Task: estimate the r2SCAN+DMFT at 600 K with a fixed double counting result for NiPt in Pmma (double counting: fixed, bands: r2scan, kelvin: 600).
Answer: minimum of the magnetic-ion character at the VBM and at the CBM (DMFT, 0 if gapless or if the gap is set by a wide band) 0.00 % and electronic heat capacity coefficient by DMFT 12.6 mJ/(mol K²)
In the lab, Pt0.5Ni0.5 (alloy, disordered fcc, Fm-3m) shows a Sommerfeld coefficient of 12.81 mJ/(mol K²) (polycrystal, disordered, low-temperature specific heat).

Task: estimate the harmonic phonons in HSE06 (as a correction to r2SCAN's, with PBEsol+U's Born charges) result for Mn3WO6 in R-3.
Answer: vibrational contribution to the entropy at T = 298 K at the HSE06 level 223 J/(mol K), harmonic vibrational specific heat C_v at T = 298 K calculated with HSE06 199 J/(mol K), upper edge divided by lower edge of the lowest-frequency gap in the HSE06 phonon spectrum (set to 1 without a gap) 1.1, ω_max(Γ) (HSE06, no LO-TO splitting) 832 1/cm, wavenumber of the largest imaginary mode at the HSE06 level (written as negative, 0 if absent) 0 1/cm and lowest zone-center optical phonon frequency (HSE06, imaginary shown as negative) 65 1/cm

Task: estimate the DFT (r2SCAN) result for GeNiSc in Pnma.
Answer: formation energy relative to the convex hull 0.0 meV per atom, cohesive energy per atom 5.04 eV per atom, Fermi-level density of states 0.43 per eV per atom, γ_band 3.06 mJ/(mol K²) and density 6.34 g/cm³

Task: estimate the a learned potential, quasi-harmonic to first order, at constant pressure, without any electrons' part, on a structure that the potential relaxed and DFT didn't result for Zr2TaB6 in P6/mmm.
Answer: constant-pressure heat capacity at 300 K from a machine-learning potential 145.8 J/(mol K)

Task: estimate the DFT (r2SCAN) result for CrH8Mg2Pu in P-3m1.
Answer: formation energy relative to the convex hull 58 meV per atom, cohesive energy per atom 2.68 eV per atom, Fermi-level density of states 0.28 per eV per atom, γ_band 8.0 mJ/(mol K²), density 5.40 g/cm³ and formation energy with SOC -0.267 eV per atom

Q: What does DFT (r2SCAN) give for BaMg10Al2 in Fmmm?
A: The formation energy relative to the convex hull is 13 meV per atom, the cohesive energy per atom is 2.09 eV per atom, the Fermi-level density of states is 0.40 per eV per atom, the γ_band is 12.2 mJ/(mol K²) and the density is 2.32 g/cm³.

Q: What does PBEsol+DMFT give for L12 trinickel aluminide (Ni3Al)?
A: The γ is 20.704 mJ/(mol K²).
When it is measured, the Sommerfeld coefficient is 26 mJ/(mol K²) (Cu3Au type).

Task: estimate the DFT (r2SCAN) result for Cu6GaSc12 in Im-3.
Answer: formation energy relative to the convex hull 45 meV per atom, cohesive energy per atom 4.15 eV per atom, Fermi-level density of states 0.48 per eV per atom, γ_band 21.7 mJ/(mol K²) and density 4.39 g/cm³